Simulation summary

## tetragonal AgCu2PS4 (#121), Mg(Cu) defect
HSE results
(-/+) thermodynamic transition level above the valence band edge: 1.99 eV
(-/+) thermodynamic transition level below the conduction band edge: 0.55 eV

## monoclinic Ba2UNpS6 (#14)
r2SCAN+rVV10 shifted to the HSE06 gap results
static index of refraction (electronic only): 2.85
high-frequency dielectric constant: 8.12
refractive index at 589 nm: 1.74
Δn(λ → ∞): 0.085
optical birefringence at 589 nm: 0.454
lowest photon energy with direct absorption coefficient α_dir ≥ 1 μm⁻¹: 1.16 eV

## Sr3Fe3TaSi2O14 (P321)
r2SCAN+U results
calculated smallest direct gap: 3.19 eV
calculated band gap including spin-orbit coupling: 3.02 eV

## BePbSn2Te4 (P2/m)
GGA-PBEsol results
θ_D from the mean sound velocity: 201.5 K

## hexagonal CdO (#194), (0001) surface plane, 7.1 Å slab
HSE results
E_vac − E_VBM: 5.96 eV

## orthorhombic TmZn3 (#62)
r²SCAN results
modulus of rigidity (G): 49.1 GPa
E-modulus: 124 GPa
Poisson ratio: 0.26
theoretical density: 8.72 g/cm³
bulk modulus: 86.1 GPa
elastic anisotropy index Aᵁ: 0.32

## HCoOCl (P63mc), spins up-down-up-down
DFT-LDA results
maximum local spin moment: 2.600 μ_B
E − E(parallel-spin start): 1.133 meV per Co atom

## cubic Pd3Mg7 (#229)
GGA-PBEsol results
V/N: 19.7 Å3/atom

## hexagonal Ta2N (#162), dilute La(Ta) defect
r²SCAN results
solution energy at the solubility limit: 3.15 eV
volume change: 12.1 Å³ per solute atom

## triclinic MgNi2Pd8 (#2)
r²SCAN results
magnetic moment per atom: 0.31 μB/atom

## delta-TiH2 (Fm-3m)
r²SCAN results
local magnetic moment on Ti: 0.14 μ_B

## Al2O3 with a NbTa metal gate
r2SCAN with HSE06 band edges results
remark: a learned potential made the glass; doubtful
hole injection barrier: 4.602 eV

## trigonal PdAgCu (#156)
SevenNet-l3i5 (machine-learned potential) results
frequency of the lowest Γ-point optical mode (negative values denote imaginary frequencies): 64.84 1/cm

## cubic K2PtPaO6 (#225)
r²SCAN results
density of states at the Fermi level with spin-orbit coupling: 0.37 per eV per atom

## In2NpBr4Cl2 (C2/m)
r2SCAN+rVV10 results
local magnetic moment on Np: 2.87 μ_B

## monoclinic Be2Ge2As3P (#5), electron transport
r2SCAN + spin-orbit coupling results
remark: The undoped crystal's own electrons and holes change the coefficient by 10 μV/K or more up to 10¹⁸ per cm³ at 900 K, and the second set's often at heavier doping and lower temperature too. Those values hang on the gap, and on giving electrons and holes the same relaxation time. r2SCAN usually makes a gap too narrow. HSE06 gives these bands a gap of 1.24 eV
300 K Seebeck coefficient when doped to 1e+18 carriers per cubic centimeter: -418 μV K⁻¹
300 K Seebeck coefficient when doped to 1e+19 carriers per cubic centimeter: -230 μV K⁻¹
300 K Seebeck coefficient when doped to 1e+20 carriers per cubic centimeter: -87 μV K⁻¹
300 K Seebeck coefficient when doped to 1e+21 carriers per cubic centimeter: -36 μV K⁻¹

## LaYPdAu (F-43m)
r²SCAN results
absorptive part of the interband relative permittivity at 0.5 eV: 56
absorptive part of the interband relative permittivity at 0.75 eV: 22
absorptive part of the interband relative permittivity at 1 eV: 14
absorptive part of the interband relative permittivity at 1.25 eV: 11
absorptive part of the interband relative permittivity at 1.5 eV: 7.5
absorptive part of the interband relative permittivity at 2 eV: 8.7

## rhombohedral CaCN2 (#166), Ca(i) defect, Δμ at the growth limit of lowest defect ΔH_f
r2SCAN with HSE06 band edges results
remark: further charges may be stable
formation energy in the +2 charge state with the Fermi level at the valence band maximum: -2.70 eV
formation energy in the +1 charge state with the Fermi level at the valence band maximum: -0.21 eV
formation energy in the 0 charge state with the Fermi level at the valence band maximum: 2.82 eV

## Lu2WO6 (P212121)
r²SCAN results
density of states effective mass for electrons: 15 m0
effective DOS N_c (T = 300 K): 1.4e+21 cm⁻³
energy difference between the first and second conduction bands: 0.00 eV
hole effective mass: 12 m0
DOS effective mass m*_DOS (holes): 14 m0
valence band effective density of states N_v at 300 K: 1.3e+21 cm⁻³

## rhombohedral MgZn4S2Se3 (#160)
HSE results
calculated smallest direct gap: 2.715 eV

## cubic BaSrAuBi (#216)
EV93 results
calculated band-gap energy: 0.54 eV

## 3R-CuGaO2
r2SCAN+U+rVV10 results
theoretical density: 6.34 g/cm³
formation energy ΔE_cp relative to the most competing phases: -33 meV atom⁻¹
measured: density 6.034 g/cm³ (X-ray)

## orthorhombic AuGe (#70)
r²SCAN results
hyperbolic bandwidth: 0.00 eV
average interband ε₂ between 800 and 2500 nm: 54

## HfTiS6 (Pm)
rVV10 results
formation enthalpy: -1.23 eV per atom